Calculated properties

GFN1-xTB (tight binding) predicts that 3R-MoS$_2$ (remark: doubtful: it relaxed to a cell whose proportions differ from the given one's by over 8%) has a unit cell volume (hexagonal axes) of 160.1 Å³ and a number of formula units Z of 3.

PET-OMAD-S (machine-learned potential) gives L21 ScCu$_2$In a unit cell volume of 252.0 Å³, a number of atoms in the cell of 16 and a volume per atom of 15.75 Å³.

r2SCAN gives Ge$_7$C (P3m1) a unit cell volume of 160.9 Å³ and a number of formula units Z of 1.

PBE gives LaCrGe$_3$ (P6$_3$/mmc) a unit cell volume of 192.3 Å³, a number of formula units Z of 2 and a volume per atom of 19.23 Å³.

r²SCAN+SOC gives cubic diamond (C) a unit cell volume (8 atoms) of 45.13 Å³ and a volume per atom of 5.641 Å³.

r2SCAN predicts that BaPd$_2$AuSb (P4/nmm) has a unit cell volume of 240.2 Å³ and a number of formula units Z of 2.

r²SCAN+rVV10 gives Ba2MnO3(OH) (P21) a unit cell volume of 223.0 Å³ and a number of atoms in the cell of 16.

r2SCAN predicts that Mg$_6$Ga$_2$Ge (P$\bar{6}$2m) has a unit cell volume of 181.6 Å³ and a number of atoms in the cell of 9.

r2SCAN predicts that Cu$_{10}$AlIn (P$\bar{6}$2m) has a unit cell volume of 149.7 Å³, a number of formula units Z of 1 and a volume per atom of 12.48 Å³.

mBEEF predicts that AuInSe$_2$ (R$\bar{3}$m) has a unit cell volume (hexagonal axes) of 263.0 Å³ and a number of formula units Z of 3.

r2SCAN gives CaPb$_3$Se$_4$ (Cmmm) a unit cell volume of 460.5 Å³ and a number of atoms in the cell of 16.

PBEsol gives Y$_7$Pd$_2$S$_2$ (Imm2) a unit cell volume of 516.7 Å³, a number of formula units Z of 2 and a volume per atom of 23.48 Å³.